DFT results

NaSeBr4 in #2 | r2SCAN+rVV10 | energy above the convex hull 58 meV/atom | atomization energy per atom 2.27 eV per atom | volumetric mass density 3.90 g/cm³
Sr8As5H in #82 | r2SCAN+rVV10 | conduction-band effective mass parallel to the ab plane 2.4 m_0 | electron effective mass along c 1.4 m_0